With r2SCAN+rVV10, we obtain for trigonal Sn$_2$SiTe$_6$ (P-31m, No. 162) a calculated band gap E$_g$ of 0.0 eV.
With r2SCAN+rVV10, we obtain for orthorhombic RbTlAu$_2$S$_2$ (Amm2, No. 38) an electron effective mass m$_e$* along the c direction of 0.27 m0, a conduction-band effective mass along a of 0.72 m0 and a m$_e$* along b of 1.5 m0.
Calculations on Cu$_2$WS$_4$(001) covered by TiW(111) [bcc (111)] with r2SCAN+rVV10 (remark: this method failed a lab check: work of separation) yield a work of separation of 3.02 J/m2.
Calculations on AuSbF6 (P-1) with r2SCAN meta-GGA yield an elastic constant C$_{24}$ of 0.0 GPa, an elastic constant C$_{25}$ of -0.9 GPa, an elastic constant C$_{26}$ of -1.3 GPa, an elastic constant C$_{34}$ of 6.7 GPa, an elastic constant C$_{35}$ of -9.6 GPa and an elastic constant C$_{36}$ of -8.9 GPa.
Calculations on monoclinic LiCePu$_2$S$_4$ (P2/m, No. 10) with r2SCAN meta-GGA yield a magnitude of the spin contribution to the cerium magnetic moment in the presence of SOC of 0.95 μB and a magnitude of the spin contribution to the plutonium magnetic moment in the presence of SOC of 4.77 μB.
With r2SCAN meta-GGA, we obtain for PtCrSnO6 (P42nm) a Curie temperature (Tc) of 79 K, a T$_{MF}$ of 102 K, a paramagnetic Curie temperature θ$_p$ of 102 K, an energy span of the magnon dispersion of 49 meV, a spin-wave stiffness coefficient of 124 meV Å² and an exchange stiffness coefficient of 1.0 pJ/m.
With r2SCAN meta-GGA, we obtain for CuAl2-type Ta$_2$Ni a √⟨u²⟩ per Cartesian component for Ta at 0 K of 0.029 Å and a √⟨u²⟩ per Cartesian component for Ni at 0 K of 0.036 Å.
Calculations on trigonal barium tetragermanate (BaGe$_4$O$_9$) (P321, No. 150) with r2SCAN meta-GGA yield a largest electro-optic tensor element r$_{ij}$ of 0.56 pm/V, a maximum electro-optic figure of merit n³r of 3.26 pm/V and a largest electro-optic n³r normalised to the permittivity along the field of 0.33 pm/V.
With r2SCAN+rVV10 with HSE06 band edges, we obtain for NdPdBi(110) with a Cr$_2$AlC(0001) overlayer (remark: this method failed a lab check: a barrier's change between two metals on one substrate; 4f levels left out) an E$_c$ − E$_F$ at the interface of 0.29 eV and an E$_F$ − E$_v$ at the interface of -0.08 eV.
With r2SCAN meta-GGA, we obtain for the Mössbauer signal from 193Ir nuclei in orthorhombic CaIrSn (Pnma, No. 62) an Ir IS vs. Ir metal of 0.54 mm/s.
With PET-OMAD-S (machine-learned potential), we obtain for tetragonal AgZr$_2$Au$_3$ (P4/mmm, No. 123) a volume of 18 Å³/atom.
With r2SCAN with HSE06 band edges, we obtain for Sb on Se's site in BiRhSe (P213) a (0/-1) CTL above the VBM of 0.00 eV and a (0/-1) CTL below the CBM of 0.70 eV.